We ran PBEsol on trigonal ordered Cd₀.₅Zn₀.₅S₀.₅Se₀.₅ in P3m1 and found that its cell volume V is 94.32 Å³ and its number of atoms in the cell is 4. We ran PBEsol on hexagonal In₃Co₂Zr₃ in P6̄2m and found that its unit cell volume is 146.7 Å³ and its number of atoms in the cell is 8. When monoclinic AlNaSe₂ in C2/c is calculated with PET-OMat-S+D3(BJ) (machine-learned potential) (remark: doubtful: it relaxed to a cell whose proportions differ from the given one's by over 8%), the volume of the conventional unit cell is 369.2 Å³ and the number of atoms in the cell is 16. When monoclinic Ga₂Ni₄Y₂La in C2/m is calculated with r2SCAN, the cell volume is 329.0 Å³, the number of atoms in the cell is 18 and the volume per atom is 18.28 Å³. We ran AM05 on cubic gallium fluoride (GaF₃) in Pm3̄m and found that its unit-cell volume (4 atoms) is 54.11 Å³. We ran r2SCAN+rVV10 on rhombohedral PdTi₂N in R3̄m and found that its cell volume (hexagonal axes, Z = 3) is 151.6 Å³ and its volume per atom is 12.64 Å³. We ran PBEsol on orthorhombic CdNa₂SiS₂Se₂ in Fmm2 and found that its cell volume V is 823.0 Å³ and its number of formula units Z is 4. We ran r2SCAN on trigonal PbScIO₆ in P312 and found that its unit cell volume is 131.9 Å³, its number of atoms in the cell is 9 and its volume per atom is 14.66 Å³.